## Y6RhPt5 (space group Immm)
r2SCAN results
Fermi-level density of states g(EF) in the presence of SOC: 0.42 per eV per atom
cohesive energy per atom with spin-orbit coupling (SOC): 5.80 eV per atom

## Ta2CrFe (space group Fm-3m)
r2SCAN results
Fermi-level density of states g(EF) in the presence of SOC: 0.29 per eV per atom
cohesive energy per atom with spin-orbit coupling (SOC): 5.79 eV per atom

## HfZrMoPt (space group P4mm)
r2SCAN results
Fermi-level density of states g(EF) in the presence of SOC: 0.65 per eV per atom

## Na6BaHg2 (space group P4/mmm)
r2SCAN results
Fermi-level density of states g(EF) in the presence of SOC: 0.59 per eV per atom

## Ca2Rh4Ge3Sb (space group P-4m2)
r2SCAN results
Fermi-level density of states g(EF) in the presence of SOC: 0.46 per eV per atom

## La6NiAu2N (space group P2_1/c)
r2SCAN results
Fermi-level density of states g(EF) in the presence of SOC: 0.81 per eV per atom

## Sr2Pd4AlSn3 (space group P-4m2)
r2SCAN results
Fermi-level density of states g(EF) in the presence of SOC: 0.53 per eV per atom

## PtRh3Te8 (space group C2/m)
r2SCAN+rVV10 results
Fermi-level density of states g(EF) in the presence of SOC: 0.39 per eV per atom

## Ni4PdPt (space group C2/m)
r2SCAN results
Fermi-level density of states g(EF) in the presence of SOC: 1.20 per eV per atom

## HfZrIr6 (space group P4/mmm)
r2SCAN results
Fermi-level density of states g(EF) in the presence of SOC: 0.67 per eV per atom
cohesive energy per atom with spin-orbit coupling (SOC): 7.06 eV per atom

## HfMnGe (space group P-62m)
r2SCAN results
Fermi-level density of states g(EF) in the presence of SOC: 0.40 per eV per atom

## La3Y2TaN6 (space group C2/m)
r2SCAN results
Fermi-level density of states g(EF) in the presence of SOC: 0.23 per eV per atom
cohesive energy per atom with spin-orbit coupling (SOC): 6.28 eV per atom

## Nb3CSb (space group Cmcm)
r2SCAN results
Fermi-level density of states g(EF) in the presence of SOC: 0.50 per eV per atom

## Ba6RuAu (space group R-3)
r2SCAN results
Fermi-level density of states g(EF) in the presence of SOC: 0.65 per eV per atom

## Y3Pd2Au (space group P2_1/m)
r2SCAN results
Fermi-level density of states g(EF) in the presence of SOC: 0.61 per eV per atom

## HfCu4Zn4 (space group I4/mmm)
r2SCAN results
Fermi-level density of states g(EF) in the presence of SOC: 0.31 per eV per atom
cohesive energy per atom with spin-orbit coupling (SOC): 3.13 eV per atom

## Ni3Pt4 (space group R3)
r2SCAN results
Fermi-level density of states g(EF) in the presence of SOC: 0.99 per eV per atom
cohesive energy per atom with spin-orbit coupling (SOC): 4.97 eV per atom

## WFeP (space group P21/m)
r2SCAN results
Fermi-level density of states g(EF) in the presence of SOC: 0.63 per eV per atom
cohesive energy per atom with spin-orbit coupling (SOC): 5.44 eV per atom

## V2WMn (space group F-43m)
r2SCAN results
Fermi-level density of states g(EF) in the presence of SOC: 0.60 per eV per atom
cohesive energy per atom with spin-orbit coupling (SOC): 5.05 eV per atom

## Sr2Mg3Au6 (space group R-3c)
r2SCAN results
Fermi-level density of states g(EF) in the presence of SOC: 0.36 per eV per atom

## TaCrP (space group Pnma)
r2SCAN results
Fermi-level density of states g(EF) in the presence of SOC: 0.38 per eV per atom
cohesive energy per atom with spin-orbit coupling (SOC): 5.48 eV per atom

## YbIn2O(BO3)2 (space group C2)
r2SCAN results
Fermi-level density of states g(EF) in the presence of SOC: 0.52 per eV per atom

## CuAu6 (space group P4/mmm)
r2SCAN results
Fermi-level density of states g(EF) in the presence of SOC: 0.26 per eV per atom

## La3Mg3IrAu2 (space group P-62m)
r2SCAN results
Fermi-level density of states g(EF) in the presence of SOC: 0.82 per eV per atom